r²SCAN+rVV10 run on InGeTe (R-3m) finished: interband contribution to ε2 at 0.5 eV = 1.1, interband contribution to ε2 at 0.75 eV = 1.0, interband contribution to ε2 at 1 eV = 1.8, interband contribution to ε2 at 1.25 eV = 2.4, interband contribution to ε2 at 1.5 eV = 2.6, interband contribution to ε2 at 2 eV = 4.4
DFT (r2SCAN) run on La5RuIr2 (Cm) finished: interband contribution to ε2 at 3 eV = 15, interband contribution to ε2 at 5 eV = 6.9
DFT (r2SCAN) run on NbMoB3 (Cmcm) finished: interband contribution to ε2 at 3 eV = 13, interband contribution to ε2 at 5 eV = 12
DFT (r2SCAN) run on Ru2Ga (I4/mmm) finished: interband contribution to ε2 at 3 eV = 37, interband contribution to ε2 at 5 eV = 8.8
DFT (r2SCAN) run on CaMgAg (Cmcm) finished: interband contribution to ε2 at 0.5 eV = 78, interband contribution to ε2 at 0.75 eV = 43, interband contribution to ε2 at 1 eV = 27, interband contribution to ε2 at 1.25 eV = 20, interband contribution to ε2 at 1.5 eV = 16, interband contribution to ε2 at 2 eV = 7.9
DFT (r2SCAN) run on ZrSnS2 (R-3m) finished: interband contribution to ε2 at 3 eV = 6.4, interband contribution to ε2 at 5 eV = 6.3
DFT (r2SCAN) run on La2Cu4InGe3 (P-4m2) finished: interband contribution to ε2 at 0.5 eV = 60, interband contribution to ε2 at 0.75 eV = 32, interband contribution to ε2 at 1 eV = 19, interband contribution to ε2 at 1.25 eV = 14, interband contribution to ε2 at 1.5 eV = 15, interband contribution to ε2 at 2 eV = 18
DFT (r2SCAN) run on Ca6Zn5Sn (Immm) finished: interband contribution to ε2 at 3 eV = 6.5, interband contribution to ε2 at 5 eV = 4.0